Compound & Space group & Functional & Result \\
\hline
Sc$_2$GeS & R$\bar{3}$m & DFT-r2SCAN & states at the Fermi level per eV per atom of its element (Sc 3d) 0.25; states at the Fermi level per eV per atom of its element (Ge 4s) 0.001; states at the Fermi level per eV per atom of its element (Ge 4p) 0.22; states at the Fermi level per eV per atom of its element (S 3p) 0.040 \\
Ni$_6$Sb & R$\bar{3}$m & DFT-r2SCAN & states at the Fermi level per eV per atom of its element (Ni 3d) 0.87; states at the Fermi level per eV per atom of its element (Sb 5s) 0.058; states at the Fermi level per eV per atom of its element (Sb 5p) 0.17 \\